| formula | space group | functional | result |
|---|---|---|---|
| NdZn2Si2 | I4/mmm | SevenNet-l3i5 (machine-learned potential) | cell volume V (10 atoms) 184.6 Å³ |
| MgZn3O4 | No. 221 | SevenNet-0 (machine-learned potential) | unit cell volume 80.52 Å³; number of formula units Z 1 |
| AuAgSn2 | No. 164 | PET-MAD-S 1.6 (machine-learned potential) | volume of the conventional unit cell 92.80 Å³; number of atoms in the cell 4 |
| CaY2C | No. 164 | r2SCAN meta-GGA | unit cell volume (4 atoms) 109.2 Å³ |
| Rh3Co | No. 194 | PET-OMat-S (machine-learned potential) | unit-cell volume (Z = 2) 107.5 Å³; volume per atom 13.44 Å³ |
| ThBC | No. 91 | r2SCAN meta-GGA | cell volume V (Z = 8) 364.6 Å³; volume per atom 15.19 Å³ |
| Al2NP | No. 187 | rev-vdW-DF2 | cell volume V 67.02 Å³; number of atoms in the cell 4; volume per atom 16.75 Å³ |
| Ba2MgCdAu4Zn2 | No. 21 | vdW-DF | cell volume V (20 atoms) 530.8 Å³ |
| TaGaC | Ama2 | r2SCAN meta-GGA | cell volume V 2167 Å³; number of formula units Z 52 |
| wurtzite AlN | P63mc | PET-OMAD-S+D3(BJ) (machine-learned potential) | unit-cell volume 41.11 Å³; number of atoms in the cell 4 |
| Ba2MnTcO6 | No. 186 | r2SCAN meta-GGA | cell volume 266.4 Å³; number of formula units Z 2; volume per atom 13.32 Å³ |
| Cr3RuRh2 | P4/mmm | r2SCAN meta-GGA | cell volume (Z = 1) 81.06 Å³ |